Calculations on Rh5Pt3 (space group P4/mmm) with PBEsol yield a volume of the unit cell of 112.6 Å³ and a number of formula units Z of 1.
Calculations on tetrarooseveltite (BiAsO4) with r2SCAN yield a volume of the unit cell of 303.8 Å³, a number of formula units Z of 4 and a volume per atom of 12.66 Å³.